| Compound | Symmetry | Theory | Remark | Total spin moment [μB/formula unit] |
|---|---|---|---|---|
| CaPt3P | P4/nmm | r2SCAN+rVV10 | - | 0.00 |
| ThSn$_{6}$Ru$_{4}$Te$_{6}$ | R$\bar{3}$, #148 | PBEsol | - | 0.00 |
| Ba$_{3}$NiTa$_{2}$O$_{9}$ (barium nickel tantalate) | P$\bar{3}$m1, #164 | r2SCAN+D3 | in its own antiferromagnetic order | 0.00 |
| HfZr$_{3}$S$_{6}$ | C2/m, #12 | r2SCAN+rVV10 | - | 0.00 |
| L21 MnFe2Ga | Fm-3m | LDA | not the ground state | 2.07 |
| tetragonal sodium tantalate | - | r2SCAN | - | 0.00 |
| Ba$_{2}$BN$_{2}$F | R$\bar{3}$m, #166 | PBEsol | - | 0.00 |
| NaTiWO$_{4}$ | P3m1, #156 | PBE+D3(BJ) | another spin order may be lower | 0.70 |
| rutile nickel(II) fluoride | - | AM05 | in its own antiferromagnetic order | 0.00 |
| FePb$_{2}$TaO$_{6}$ | Fm$\bar{3}$m, #225 | LDA (VWN)+U | doubtful; another spin order may be lower | 5.0 |
| AlMoO$_{3}$ | C2/c, #15 | r2SCAN+U | - | 0.00 |
| TlAg$_{2}$EuTe$_{4}$ | P4mm, #99 | r2SCAN+rVV10 | the magnetic order is undecided | 6.87 |
| Sr$_{2}$Mn$_{2}$NCl$_{5}$ | P$\bar{4}$2$_{1}$m, #113 | r2SCANh | - | 0.00 |
| BiZnO$_{2}$Cl | P2$_{1}$/m, #11 | HSE06+D3 | - | 0.00 |
| Fe$_{7}$Sn$_{4}$ | P$\bar{6}$m2, #187 | PBE | another spin order may be lower | 15.38 |
| Sc$_{6}$ReO$_{12}$ | R$\bar{3}$, #148 | r2SCAN | - | 0.00 |
| Sr$_{2}$Hf$_{2}$Ta$_{2}$O$_{11}$ | P2$_{1}$/c, #14 | HSE06 | - | 0.00 |
| BaVMnP$_{2}$ | I$\bar{4}$m2, #119 | r2SCAN | doubtful; another spin order may be lower | 2.0 |
| Fe$_{4}$Pt$_{3}$Ni | P4/mmm, #123 | HSE06 | another spin order may be lower | 14.73 |
| hexagonal diiron phosphide | - | optB86b-vdW | - | 2.92 |
| VZr$_{3}$SSe$_{7}$ | P3m1, #156 | PBE+D3(BJ) | another spin order may be lower | 1.12 |
| CuCo | P$\bar{6}$m2, #187 | WC | - | 1.66 |
| NbMn2Te6 | C2/m | LDA | another spin order may be lower | 3.89 |
| MnZnP$_{4}$ | P2$_{1}$/c, #14 | PBE | - | 0.00 |